Calculated properties

Task: estimate the MACE-MPA-0 (machine-learned potential) result for O4 Ti1 V1 (I-4m2).
Answer: conventional cell volume 139.5 Å³, number of formula units Z 2 and volume per atom 11.62 Å³

Q: What does SevenNet-0 (machine-learned potential) give for YFeOSe2 (C2/m)?
A: The cell volume (Z = 4) is 350.6 Å³.

Q: What does GGA-PBEsol give for Ge1 S3 Se1 Zn2 (Cm)?
A: The cell volume is 300.0 Å³ and the number of atoms in the cell is 14.

Task: estimate the WC result for La1 Sn1 (Pm-3m).
Answer: unit cell volume 60.48 Å³ and number of formula units Z 1

Task: estimate the r2SCAN+rVV10 result for Ba3Pt (Cmmm).
Answer: cell volume V (8 atoms) 400.5 Å³

Q: What does DFT-LDA give for PbSi3CGe3 (Amm2)?
A: The cell volume V is 297.8 Å³, the number of atoms in the cell is 16 and the volume per atom is 18.61 Å³.

Task: estimate the r²SCAN result for Pb3 Se4 Sn1 (R-3m).
Answer: unit cell volume (hexagonal axes) 694.2 Å³, number of formula units Z 3 and volume per atom 28.93 Å³

Task: estimate the r2SCAN-L result for Be3 Fe1 (P4/mmm) (remark: not the ground state; doubtful: it relaxed to a cell whose proportions differ from the given one's by over 8%).
Answer: conventional cell volume (Z = 1) 33.98 Å³ and volume per atom 8.495 Å³

Task: estimate the vdW-DF result for Cl3 Lu1 (Pmmn).
Answer: cell volume (8 atoms) 224.7 Å³ and volume per atom 28.09 Å³

Q: What does MACE-MPA-0 (machine-learned potential) give for Se3 Te1 Zn4 (P-43m)?
A: The volume of the conventional unit cell is 202.1 Å³, the number of formula units Z is 1 and the volume per atom is 25.26 Å³.

Q: What does r²SCAN give for Cu1 Nb3 P1 S4 (Pmm2)?
A: The conventional cell volume is 321.1 Å³ and the number of formula units Z is 2.

Q: What does r²SCAN give for Ba3MoO6 (C2/m)?
A: The unit cell volume (20 atoms) is 337.5 Å³ and the volume per atom is 16.87 Å³.